Compound  Symmetry  Case  Functional  Result
ordered BaSe₀.₅Te₀.₅(010) surface  Pmmn  6.8 Å slab  GGA-PBEsol  valence band maximum below the vacuum level 4.19 eV
intermetallic TiNi₅  Cmmm  -  GGA-PBEsol  softest optical mode frequency at q = 0 (negative if unstable) 186.7 1/cm